Calculated properties

At the r²SCAN level, Ag4Y5La (P4/mmm, No. 123) shows a shear modulus of 26.8 GPa, a Young's modulus (Y) of 69.2 GPa, a lateral contraction ratio ν of 0.29, a D_calc of 6.43 g/cc, a modulus of hydrostatic compression of 54.4 GPa and an elastic anisotropy (universal index) of 0.16.

At the the study of a defect (r2SCAN, against HSE06's band edges) level, P_i in Ag3NSeO3 (R3c, No. 161) shows an E_form (mid-gap Fermi level, growth conditions favoring the defect) of 3.49 eV and a ΔEf of the interstitial (EF at mid-gap, μ of the pure element) of -2.87 eV.

At the r²SCAN level, AgPt3La6 (P2_1/m, No. 11) shows a bandgap calculated with spin–orbit coupling (SOC) of 0.00 eV.

At the HSE06 + SOC level, electron carriers in Ga2MgTe4 (I-4, No. 82) shows a maximum PF/τ at 300 K with a Seebeck coefficient of at least 100 μV/K in magnitude of 7.5 ×10¹⁰ W/(m K² s) and a maximum PF/τ at 600 K with a Seebeck coefficient of at least 100 μV/K in magnitude of 36 ×10¹⁰ W/(m K² s).

At the r²SCAN level, CuTi4O2 (Cmcm, No. 63) shows a compression modulus of 193 GPa.

According to r²SCAN, ZnLa5Ge3 (P6_3/mcm, No. 193) has a magnetization of 0.11 T and a spin polarization ratio at the Fermi level of 45 %.

At the r²SCAN level, Al3Cm3Si3O12N2 (C2, No. 5) shows an electron effective mass along c of 6.5 m_e and an effective mass of electrons along the crystallographic b axis of 20 m_e.

According to r²SCAN, LiNbO3-type ReLiO3 has a net magnetic moment μ of 0.0 Bohr magnetons per atom.

At the r2SCAN with HSE06 band edges level, interstitial H in Rb2ZnH4 (Pnma) (in equilibrium with the phases into which the crystal would decompose) (remark: further charges may be stable) shows a formation energy in the +1 charge state with the Fermi level at the valence band maximum of -1.05 eV, a formation energy in the 0 charge state with the Fermi level at the valence band maximum of 2.24 eV and a formation energy in the -1 charge state with the Fermi level at the valence band maximum of 5.39 eV.

According to r2SCAN+U, UK2I2Cl4 (C2/m, No. 12) has a uranium site moment of 1.87 μB.

According to r2SCAN+U, Ca2NiSbO6 (P-1) has an E_hull of 44 meV atom⁻¹, a D_calc of 5.20 g/cc and a formation enthalpy with spin-orbit coupling of -2.224 eV/atom.

According to HSE06, Mn6O11F (Amm2, No. 38) has a magnitude of the largest Mn magnetic moment within atomic spheres of 3.15 μB and a magnitude of the largest O magnetic moment within atomic spheres of 0.10 μB.

According to HSE06, Hf2TiPd2Cu2As4 (Pm) has a magnitude of the largest Ti magnetic moment within atomic spheres of 0.68 μB.

According to rSCAN, VIrSi (F-43m) has an average volume per atom of 16 Å³/atom.

At the r²SCAN level, InZr (P4/mmm, No. 123) shows an unscreened plasma energy of the conduction electrons of 5.05 eV, a minimum Drude plasma frequency over polarization directions of 4.11 eV, a first (lowest) plasmon energy of 14.33 eV, an absorptance averaged over the solar spectrum in the opaque limit of 48 %, a daylight transmission at 10 nm thickness of 30 % and a width of the energy range where the principal components of Re ε differ in sign of 0.00 eV.

According to PET-MAD-S 1.6 (machine-learned potential), Sr2PdZnN (P4/mmm) has a formation enthalpy of -0.5 eV/atom.